KLiZrF6 (P312)
functional: PET-MAD-S 1.6 (machine-learned potential)
min. optical phonon freq. at Γ (imag. as negative): 95.14 cm^-1

hexagonal Ca2Cu3Ga (P6_3/mmc, No. 194)
functional: r2SCAN
shear modulus of elasticity: 36.1 GPa
elastic modulus: 92.4 GPa
Poisson's ratio: 0.28
ρ: 5.33 g/cc
bulk modulus −V(∂P/∂V): 70.0 GPa
universal elastic anisotropy (AU): 0.05

tetragonal Sc4Mg5 (I4/mmm, No. 139)
functional: r2SCAN
magnetic moment per atom: 0.0 μB per atom

monoclinic K2ZrGe2O7 (C2/c, No. 15), hole transport
functional: HSE06 + SOC
thermopower at room temperature for a doping level of 1e+18 cm⁻³: 705 uV/K
thermopower at room temperature for a doping level of 1e+19 cm⁻³: 507 uV/K
thermopower at room temperature for a doping level of 1e+20 cm⁻³: 312 uV/K
thermopower at room temperature for a doping level of 1e+21 cm⁻³: 140 uV/K